| formula | symmetry | system | functional | result |
|---|---|---|---|---|
| ordered Ti0.2Hf0.8 | R-3m, no. 166 | at the lattice parameters of TiTa4 | DFT-HSE06 | density of states within about 0.2 eV of the Fermi energy 1.214 states/eV per atom |
| AgCu2PS4 | I-42m, no. 121 | Mn at the Cu position, 1 in every 8 substituted | r2SCAN+rVV10 | substitution energy E_sub 0.02 eV |
| indium(I) tetrafluoroborate | Pmn2_1, no. 31 | n-type carriers | HSE06 + spin-orbit coupling | thermoelectric power at 600 K and a carrier density of 1e+18 cm⁻³ -676 μV/K; thermoelectric power at 600 K and a carrier density of 1e+19 cm⁻³ -478 μV/K; thermoelectric power at 600 K and a carrier density of 1e+20 cm⁻³ -285 μV/K; thermoelectric power at 600 K and a carrier density of 1e+21 cm⁻³ -117 μV/K |
| Ca4SnBi4 | R3m, no. 160 | - | DFT-r2SCAN | calculated bandgap energy 0.00 eV |